DFT results

With optB88-vdW, we obtain for Rh2O3 in R-3c a cell volume V (hexagonal axes) of 326.8 Å³ and a number of atoms in the cell of 30.

Calculations on n-decane (C10H22) with rVV10 (remark: doubtful) yield a volume of the unit cell of 232.3 Å³ and a number of formula units Z of 1.

Calculations on LaCoC2 in Cc with r2SCAN yield a cell volume (16 atoms) of 216.0 Å³.

With r2SCAN, we obtain for Bi2CdSe4 in Fd-3m a cell volume V of 1710 Å³ and a number of atoms in the cell of 56.